Calculated properties

Formula & Symmetry & Case & Functional & Remark & Result \\
\hline
Al$_{2}$IrCoFe$_{2}$Ti$_{2}$ & P$\bar{4}$m2, No. 115 & - & r2SCAN & - & formation energy -0.6 eV/atom \\
Ni$_{3}$CoY$_{2}$P$_{4}$ & P$\bar{4}$m2, No. 115 & - & r2SCAN & - & volume 14 Å³/atom \\
InTi$_{4}$C & Cmcm, No. 63 & - & r2SCAN & - & resistivity times mean free path along worst axis 35.1 ×10⁻¹⁶ Ω m² \\
Ca1 F6 Mg1 Ni1 & P$\bar{3}$1c & - & r2SCAN+U & - & rms displacement along one axis at 0 K (Ca) 0.048 Å; rms displacement along one axis at 0 K (Mg) 0.051 Å; rms displacement along one axis at 0 K (Ni) 0.041 Å; rms displacement along one axis at 0 K (F) 0.062 Å \\
InIr$_{4}$La$_{2}$Ge$_{3}$ & P$\bar{4}$m2, No. 115 & - & r2SCAN & - & colour CIELAB (L*) 76; colour CIELAB (a*) -3; colour CIELAB (b*) 5; colour CIELAB (C*) 6 \\
SnZnPt & Pnma, No. 62 & - & r2SCAN & - & field gradient Vzz (Zn) 2.57 ×10²¹ V/m²; field gradient's asymmetry (Zn) 0.03; quadrupole coupling size (Zn) 7.59 MHz; highest NQR line (Zn) 2.28 MHz; field gradient Vzz (Sn) -4.63 ×10²¹ V/m²; field gradient's asymmetry (Sn) 0.31 \\
Zr$_{3}$Se$_{3}$S$_{2}$Te & P1, No. 1 & - & rVV10 & - & volume 26 Å³/atom \\
C20H26N4O6 & P-1 & - & HSE06 & - & computed least direct gap 4.62 eV; computed band gap with spin-orbit coupling 4.59 eV \\
LuRbF$_{4}$ & Pmma, No. 51 & - & r2SCAN & - & density 5.23 g/cm³; energy above competing phases 32 meV/atom; cohesive energy 5.36 eV/atom \\
Ga$_{4}$Cr & Im$\bar{3}$m, No. 229 & - & r2SCAN & - & mean Bader basin volume (Cr) 12.2 Å³; mean Bader basin volume (Ga) 18.9 Å³ \\
In$_{3}$Pt$_{2}$Ca$_{2}$ & C2/m, No. 12 & - & r2SCAN & - & states at the Fermi level 0.34 per eV per atom \\
C$_{16}$H$_{12}$N$_{2}$O$_{4}$PbS & P$\bar{1}$, No. 2 & - & r2SCAN+rVV10 & - & elastic constant (C45) -3.6 GPa; elastic constant (C46) -2.3 GPa; elastic constant (C56) 2.8 GPa \\
wurtz-stannite CdAg$_{2}$GeS$_{4}$ & - & - & r2SCAN & - & rms displacement along one axis (S, 0 K) 5.4 pm; rms displacement along one axis (S, 300 K) 12.7 pm; rms displacement along one axis (Ge, 0 K) 4.2 pm; rms displacement along one axis (Ge, 300 K) 10.5 pm; rms displacement along one axis (Ag, 0 K) 5.7 pm; rms displacement along one axis (Ag, 300 K) 18.5 pm \\
Sr2Pt4CuSb3 & P-4m2 & - & r2SCAN & - & reflectance (450 nm) 49 %; reflectance (550 nm) 47 %; reflectance (633 nm) 51 %; reflectance (650 nm) 51 % \\
chromium phosphorus tetrasulfide & C2/m, No. 12 & (001) slab, 2 S termination above S, from the bulk band edges & r2SCAN+rVV10 & - & surface ionization energy 6.2 eV \\
NbIrCu4 & F-43m & - & PBEsol & - & volume 12 Å³/atom \\
Mo$_{3}$W$_{3}$TaCuS$_{14}$ & R3, No. 146 & H$_{i}$ & the study of a defect (r2SCAN+rVV10, against HSE06's band edges) & - & defect's formation energy in mid-gap, under the growth that favours it 2.00 eV \\
Bi3PSe3 & P21/m & - & HSE06 & - & computed band gap 0.8 eV \\
Pt(111) on NbTe$_{2}$(20$\bar{1}$) & - & - & r2SCAN+rVV10 & - & work of separation 1.66 J/m²; shortest distance across 2.56 Å; contact potential 0.818 eV \\
Ga$_{2}$ZnNi$_{5}$ & Cmmm, No. 65 & - & r2SCAN & - & elastic constant (C44) 108 GPa; elastic constant (C55) 122 GPa; elastic constant (C66) 124 GPa \\
PbAg$_{2}$SiS$_{2}$Se$_{2}$ & C2, No. 5 & - & PBEsol & - & mean electron effective mass 0.60 m_e \\
Au$_{5}$MgAs & P4/mmm, No. 123 & at the lattice parameters of MgPt$_{5}$As & LDA & doubtful & density of states within about 0.2 eV of the Fermi level 0.259 states/eV per atom \\
Mn$_{2}$Li$_{3}$Br$_{8}$ & C2/m, No. 12 & - & r2SCAN+U+rVV10 & - & net magnetic moment 0.7 μB/atom \\
PtTl$_{2}$F$_{6}$ & Fm$\bar{3}$m, No. 225 & at the lattice parameters of Cs$_{2}$PtF$_{6}$ & HSE12s & - & computed band gap 5.0 eV \\